- Al$_2$TiZn in P4/mmm, tetragonal: revTPSS unit cell volume 59.60 Å³, number of formula units Z 1
- Br$_6$CaPd in R-3, rhombohedral: PET-MAD-S 1.6 (machine-learned potential) unit cell volume (hexagonal axes, Z = 3) 690.5 Å³